First-principles data

crystal & space group & theory & real part of the dielectric function at 633 nm & dielectric loss factor ε″ at 633 nm wavelength \\
\hline
NiRuGe & Cm & DFT (r2SCAN) & -2.2 & 25 \\
Y3Cu4Si2 & P-62m & DFT (r2SCAN) & 4.4 & 15 \\
Pd$_{2}$AuAl$_{3}$ & P4/mmm, tetragonal & DFT (r2SCAN) & -2.1 & 14 \\
Ba2Au2In & Cmmm & DFT (r2SCAN) & -1.3 & 8.7 \\
Ta$_{4}$Rh$_{5}$In & P4/mmm, tetragonal & DFT (r2SCAN) & 3.9 & 28 \\
Sc$_{3}$NiRu$_{2}$Ga$_{3}$ & P$\bar{6}$2m, hexagonal & DFT (r2SCAN) & 1.2 & 17 \\
CaAg$_{2}$Zn$_{10}$ & Fmmm, orthorhombic & DFT (r2SCAN) & -21 & 17 \\
Sc$_{6}$SnGe$_{2}$S$_{3}$ & C2/m, monoclinic & DFT (r2SCAN) & 4.3 & 15 \\
SrCaRu$_{2}$Si$_{4}$ & Pm, monoclinic & DFT (r2SCAN) & 4.9 & 12 \\
Sc5TeSe4 & Immm & DFT (r2SCAN) & -3.3 & 2.8 \\
CaLaPt2 & Fm-3m & DFT (r2SCAN) & -0.47 & 19 \\
Fe$_{2}$AlSi & Pm$\bar{3}$m, cubic & DFT (r2SCAN) & 8.5 & 17 \\
ZrInAl2 & P4/mmm & DFT (r2SCAN) & 2.0 & 13 \\
RhPd$_{2}$Pt$_{2}$ & R$\bar{3}$m, rhombohedral & DFT (r2SCAN) & -21 & 23 \\
Mg$_{3}$Pt$_{12}$Ge & P4/mmm, tetragonal & DFT (r2SCAN) & -2.4 & 38 \\
NiPd$_{4}$Ag$_{2}$ & Cmmm, orthorhombic & DFT (r2SCAN) & -11 & 17 \\
BaMg$_{2}$AuGe & I4mm, tetragonal & DFT (r2SCAN) & 3.4 & 27 \\
K$_{2}$NaMgF$_{6}$ & Fm$\bar{3}$m, cubic & DFT (r2SCAN) & 0.92 & 0.21 \\
CoSi$_{4}$ & I4/mmm, tetragonal & DFT (r2SCAN) & 1.5 & 17 \\
Sc$_{6}$Cu$_{5}$Ag & Cmmm, orthorhombic & DFT (r2SCAN) & -2.8 & 7.0 \\
hafnium metal & P6$_{3}$/mmc, hexagonal & DFT (r2SCAN) & -4.7 & 14 \\
Y$_{2}$ZrPd$_{3}$Al$_{3}$ & Amm2, orthorhombic & DFT (r2SCAN) & 2.9 & 21 \\
Pd$_{2}$Pt$_{3}$Ag & P$\bar{3}$m1, trigonal & DFT (r2SCAN) & -18 & 18 \\
La2Pt5Ge & Cm & DFT (r2SCAN) & -0.35 & 18 \\